Simulation summary

Rh<sub>4</sub>Pt<sub>3</sub> [Imm2] by r2SCAN → states at Fermi level with spin-orbit coupling 1.51 per eV per atom, cohesive energy with spin-orbit coupling 5.23 eV/atom
BaSrAuZn [F-43m] by r2SCAN → states at Fermi level with spin-orbit coupling 0.87 per eV per atom
U<sub>2</sub>Ni<sub>3</sub>CuSi<sub>4</sub> [P-4m2] by r2SCAN → states at Fermi level with spin-orbit coupling 0.63 per eV per atom
ScRhBi [F-43m] by r2SCAN → states at Fermi level with spin-orbit coupling 0.80 per eV per atom
La<sub>2</sub>YRh<sub>4</sub>Sn<sub>3</sub> [P-4m2] by r2SCAN → states at Fermi level with spin-orbit coupling 0.60 per eV per atom
Bi<sub>2</sub>ZrF<sub>11</sub> [Ibam] by r2SCAN → states at Fermi level with spin-orbit coupling 0.22 per eV per atom
PuAlSiH [P-6m2] by r2SCAN → states at Fermi level with spin-orbit coupling 0.15 per eV per atom
PtCuAu [Cmcm] by r2SCAN → states at Fermi level with spin-orbit coupling 0.47 per eV per atom
zirconium silicon telluride (ZrSiTe) [P4/nmm] by r2SCAN+rVV10 → states at Fermi level with spin-orbit coupling 0.21 per eV per atom
Y3Al3Sn2 [Cmcm] by r2SCAN → states at Fermi level with spin-orbit coupling 0.49 per eV per atom
LaAu5Si2 [Immm] by r2SCAN → states at Fermi level with spin-orbit coupling 0.32 per eV per atom
Ca<sub>4</sub>AuGa [C2/c] by r2SCAN → states at Fermi level with spin-orbit coupling 0.76 per eV per atom